First-principles data

Crystal, Symmetry, Method, Unit cell volume (24 atoms) [Å³]
CaSr2Ba3O6, C2, rigid-ion Morse (force field), 437.2